At the r2SCAN level, Mn2Ba2As3F (space group Imm2) shows a volume of the unit cell (32 atoms) of 762.2 Å³.

At the r2SCAN level, CoTlO3 (space group Pnma) shows a volume of the unit cell of 206.4 Å³ and a number of atoms in the cell of 20.

At the PBEsol level, TiCuTlS3 (space group P21/m) shows a volume of the unit cell (Z = 2) of 236.9 Å³.

At the rVV10 level, CAl4Cl6O (space group R3m) shows a volume of the unit cell (hexagonal axes, 36 atoms) of 934.9 Å³.

At the rSCAN level, LuYF6 (space group Fm-3m) shows a volume of the unit cell of 638.0 Å³ and a number of atoms in the cell of 32.

According to r2SCAN+rVV10, Sb4S3Se3 (space group P2/m) has a volume of the unit cell (10 atoms) of 262.3 Å³.

According to PBEsol, TaWMo2As4 (space group Amm2) has a volume of the unit cell (16 atoms) of 258.0 Å³ and a volume per atom of 16.13 Å³.

According to r2SCAN, Nb2Fe2Lu2Sr3As2N6S (space group I4/mmm) has a volume of the unit cell of 603.4 Å³ and a number of atoms in the cell of 36.

At the r2SCAN level, Au3Cd (space group Pm-3m) shows a volume of the unit cell (4 atoms) of 72.08 Å³ and a volume per atom of 18.02 Å³.

According to r2SCAN, TiHf2N2 (space group C2/m) has a volume of the unit cell of 260.4 Å³, a number of atoms in the cell of 20 and a volume per atom of 13.02 Å³.

According to optB86b-vdW, Co2TaP2 (space group P-3m1) has a volume of the unit cell of 65.49 Å³ and a number of formula units Z of 1.

At the PBEsol level, diindium trisulfide (space group Fddd) shows a volume of the unit cell (Z = 16) of 1812 Å³.

At the r2SCAN level, Cs2La2SeSTe2 (space group Pm) shows a volume of the unit cell (8 atoms) of 312.1 Å³ and a volume per atom of 39.01 Å³.

At the r2SCAN+rVV10 level, C14H12ClN5 (space group P-1) shows a volume of the unit cell (64 atoms) of 642.6 Å³.

At the PET-OMat-S (machine-learned potential) level, CoFeB2 (space group Amm2) shows a volume of the unit cell (Z = 2) of 62.85 Å³.

According to PBE, CoRu3 (space group P-6m2) (remark: doubtful) has a volume of the unit cell of 52.51 Å³ and a number of formula units Z of 1.